DFT results

LDA predicts that MgHf₇C₄N₄ (space group R3m, no. 160) has a total spin moment of 0.00 μB per formula unit.
r²SCAN predicts that Zr₂CBi₂ (space group P3̄m1, no. 164) has a magnetic moment per formula unit of 0.00 μB.
r²SCAN gives rhombohedral lanthanum manganese oxide a net moment per formula unit of 4.0 μB.
r²SCAN gives LiIr₂Sn (space group Fm3̄m, no. 225) a net moment per formula unit of 0.00 μB.
r2SCAN+U gives O3-lithium iron dioxide a total magnetic moment per formula unit of 0.00 μB.
r²SCAN predicts that Li₅Tl₂ (space group R3̄m, no. 166) has a net magnetic moment of 0.00 μB per formula unit.
r2SCAN+U+rVV10 gives Fe₉(OH)₂₇·5H₂O (space group P1, no. 1) (remark: the magnetic order is undecided) a total magnetic moment per formula unit of 5.00 μB.
r²SCAN predicts that Na₂Cr₃As₃ (space group Pm, no. 6) has a net moment of 0.00 μB/formula unit.
r²SCAN gives UTi₂H₆ (space group R3, no. 146) a magnetic moment of 2.46 μB/formula unit.
r²SCAN gives ZrTiAg (space group I4mm, no. 107) a total spin moment per formula unit of 0.00 μB.
r2SCAN+rVV10 gives MgHg₃S₄ (space group P4̄3m, no. 215) a net moment of 0.00 μB/formula unit.
r2SCAN+rVV10 predicts that Mn₂AgAsSe (space group Cm, no. 8) has a magnetic moment of 0.00 μB/formula unit.
HSE06+D3(BJ) gives HfZr₂VTe₈ (space group P2/m, no. 10) (remark: another spin order may be lower) a magnetic moment of 1.64 μB/formula unit.
HSEsol gives Ba₄Nb₂O₉ (space group P321, no. 150) a total magnetic moment per formula unit of 0.00 μB.
r2SCAN+rVV10 gives Lu₁₄ZrTe₁₈ (space group P1̄, no. 2) a net magnetic moment of 0.00 μB per formula unit.
r²SCAN predicts that Ti2Cu3 (space group P4/nmm) has a magnetic moment of 0.00 μB per formula unit.
r²SCAN gives Co₇OsPt₂₄ (space group Pm3̄m, no. 221) (remark: the magnetic order is undecided) a total magnetic moment per formula unit of 16.33 μB.
r²SCAN gives TaPd₁₂In₃ (space group I4/mmm, no. 139) a total spin moment per formula unit of 0.00 μB.
r2SCAN+U predicts that NiMn(BO₃)₂ (space group R3̄, no. 148) has a net moment of 1.0 μB/formula unit.
r2SCAN+rVV10 predicts that zinc gallium oxide spinel has a total spin moment of 0.00 μB/formula unit.
WC predicts that GaMnIr2 (space group P4/mmm) (remark: other calculations of this phase find no net moment) has a magnetic moment of 4.00 μB/formula unit.
OFR2 predicts that MnO2 (space group Pnnm) has a magnetic moment of 0.00 μB per formula unit.
rSCAN predicts that Ni2SnO4 (space group Fd-3m) (remark: other calculations of this phase find no net moment) has a total magnetic moment of 4.00 μB per formula unit.
r²SCAN gives NbTcSb (space group I4/mmm, no. 139) a magnetic moment of 0.00 μB/formula unit.
r2SCANh gives CeCo₃B₂ (space group P6/mmm, no. 191) a net moment of 0.02 μB/formula unit.
r2SCAN+rVV10 predicts that CsSbS₂ (space group C2/c, no. 15) has a net moment of 0.00 μB/formula unit.
AM05+U gives SrMgCuF₈ (space group Cm, no. 8) (remark: another spin order may be lower) a magnetic moment of 1.00 μB per formula unit.
WC predicts that cubic Laves phase PuPt₂ has a total magnetic moment per formula unit of 5.18 μB.
r²SCAN predicts that CuInAl4S8 (space group F-43m) has a total spin moment of 0.00 μB/formula unit.
r²SCAN predicts that V₄Mo₂Cr₃ (space group P3̄m1, no. 164) has a total spin moment per formula unit of 0.47 μB.
r²SCAN gives BaLaMoO₄ (space group I4mm, no. 107) a net moment of 0.00 μB/formula unit.
r2SCAN+SOC predicts that Ir₂CoAl₃ (space group P4/mmm, no. 123) has a magnetic moment of 0.42 μB per formula unit.